- Ir₂CdSe₄ in P-3m1: r²SCAN high-frequency dielectric constant ε∞ (r2SCAN) 22.83
- MgAg₂SiS₄ in Pc: r²SCAN high-frequency dielectric constant ε∞ (r2SCAN) 5.17
- yttrium zirconate (Y₂Zr₂O₇) in Fd-3m: r²SCAN high-frequency dielectric constant ε∞ (r2SCAN) 4.37
- monoclinic NaSbS2 in C2/c: r²SCAN high-frequency dielectric constant ε∞ (r2SCAN) 7.34
- Ge₄SiS₆ in Cc: r²SCAN high-frequency dielectric constant ε∞ (r2SCAN) 7.43
- BaBi2Ta2O9 in I4/mmm: r²SCAN high-frequency dielectric constant ε∞ (r2SCAN) 5.57
- Ga₃Bi₂La₃O₁₂ in Ia-3d: r²SCAN high-frequency dielectric constant ε∞ (r2SCAN) 4.56
- Cd₃HgTe₄ in P-43m: r²SCAN high-frequency dielectric constant ε∞ (r2SCAN) 8.77